DFT results

Calculations on v_O⁰ in Sr2CrSbO6 [C2/m] (site 4i at 0.25 0 0.2, O-rich) with r2SCAN+U yield a defect formation energy of 4.45 eV.
With DFT (PBEsol), we obtain for v_Zn⁰ (site 2 of 3) in MgCd4Zn3O8 [P3m1] (48-atom cell, from the pure elements) a defect formation energy of 4.99 eV.
With HSE06 hybrid DFT, we obtain for W_Mo⁰ (site 2 of 2) in NbWMo2Se8 [Cm] (24-atom cell, from the pure elements) (remark: doubtful: it includes the strain energy of another functional's geometry) a defect formation energy of 0.37 eV.
With r2SCAN meta-GGA, we obtain for v_B⁰ in Al2BAs3 [I-4m2] (30-atom cell, from the pure elements) a defect formation energy of 1.41 eV.
Calculations on v_Sn⁰ (site 1 of 3) in La2Ni3IrSn4 [P-4m2] (30-atom cell, from the pure elements) with r2SCAN+rVV10+SOC (remark: doubtful: it includes the strain energy of another functional's geometry) yield a defect formation energy of 2.67 eV.
Calculations on Va_C⁰ in Hf2V4Al3C3 [C2/c] (C-rich) with r2SCAN meta-GGA yield a defect formation energy of 2.57 eV.
Calculations on v_S⁰ in BaAu2S2 [I4_1/amd] (S-rich) with r2SCAN meta-GGA yield a defect formation energy of 2.29 eV.
With HSE06 hybrid DFT, we obtain for a neutral vanadium-on-Mn antisite defect in a sheet of VMn3Te8 (36-atom cell, from the pure elements) (remark: doubtful: it includes the strain energy of another functional's geometry) a defect formation energy of -0.67 eV.
With HSE06 hybrid DFT, we obtain for Al_Sn⁰ in CdAl2SnO6 [R3] (40-atom cell, from the pure elements) (remark: doubtful: it includes the strain energy of another functional's geometry) a defect formation energy of -0.69 eV.
Calculations on v_Ga⁰ in Ba5Ga5Sn [P-6m2] (site 3k at 0.81 0.19 0.5, Ga-rich) with r2SCAN meta-GGA yield a defect formation energy of 1.42 eV.
With r2SCAN meta-GGA, we obtain for a neutral N vacancy in ZnAlON [Pmc21] (N-rich) a defect formation energy of 4.35 eV.
Calculations on v_Hf⁰ in Hf2ZrTiO8 [P-42m] (24-atom cell, from the pure elements) with LAK (remark: doubtful: it includes the strain energy of another functional's geometry) yield a defect formation energy of 17.88 eV.
With MS-B86bl, we obtain for v_Cl⁰ in CsCaSbCl6 [P312] (27-atom cell, from the pure elements) (remark: doubtful: it includes the strain energy of another functional's geometry) a defect formation energy of 2.59 eV.
Calculations on Bi_i⁰ in Mg2RhBiO6 [R3] (40-atom cell, from the pure elements) with r2SCAN+D3(BJ) yield a defect formation energy of 2.10 eV.
Calculations on v_Co⁰ in SrCo3B2 [P6/mmm] (36-atom cell, from the pure elements) with r2SCAN meta-GGA yield a defect formation energy of 2.02 eV.
With MACE-MPA-0 (machine-learned potential), we obtain for Nb_S⁰ (site 4 of 4) in HfZrNb2S8 [C2/m] (24-atom cell, from the pure elements) (remark: doubtful: it includes the strain energy of another functional's geometry) a defect formation energy of 2.74 eV.